At the r2SCAN meta-GGA level, Ti4CoSn (P4/mcc) shows a net magnetic moment μ of 0.0 μB/atom. At the DFT (PBEsol) level, cubic aluminum monophosphide (remark: without LO-TO splitting) shows a highest phonon wavenumber at q = 0 (without LO–TO splitting) of 434 cm-1. As measured, it has a zone-centre TO phonon of 439.4 cm⁻¹ (zincblende, single crystal). According to HISS, CsKPbF6 (P3m1) has a me* of 0.92 mₑ. According to r2SCAN meta-GGA, yttrium oxysulphate(20-1) surface (C2/c, no. 15) (outermost layer 2 O, subsurface O) has an E − E_VBM of occupied surface states of 0.34 eV, a depth of empty surface states below the conduction band minimum of 0.21 eV and a direction-averaged surface stress (tensile positive) of 2.6 N/m.